DFT results

crystal, symmetry, theory, volume at 300 K with vibrations by PBEsol [Å³ per atom]
Ru₂YB₂, "I4/mmm, No. 139", "PBEsol, at 300 K with vibrations", 14.22
BeS, "Pm-3n, No. 223", "PBEsol, at 300 K with vibrations", 17.87
Sn₇Ga, "P-43m, No. 215", "PBEsol, at 300 K with vibrations", 33.34
half-Heusler FeTaSb, "F-43m, No. 216", "PBEsol, at 300 K with vibrations", 17.11
Sc2Ti2B5C, P-3m1, "PBEsol, at 300 K with vibrations", 10.23
GaNdSb₂, "C222₁, No. 20", "PBEsol, at 300 K with vibrations", 26.14
U2Mo3Si4, P21/c, "PBEsol, at 300 K with vibrations", 16.32
Zr₂Hf₆N, "P-3m1, No. 164", "PBEsol, at 300 K with vibrations", 19.99